Calculated properties

## orthorhombic La2NiCu [Amm2]
r2SCAN results
distance from Ni to its farthest first-shell neighbor: 3.411 Å